Compound; Symmetry; Theory; Monolayer total magnetic moment [μB per formula unit]; Vertical distance between the top and bottom atoms of a layer [angstrom]; Center-to-center distance between adjacent layers in the bulk [angstrom]; Distance of closest approach between atoms of different layers [angstrom]
Mn₂TaSe₆; C2/m, no. 12; r2SCAN+rVV10; 6.87; 3.07; 5.96; 3.52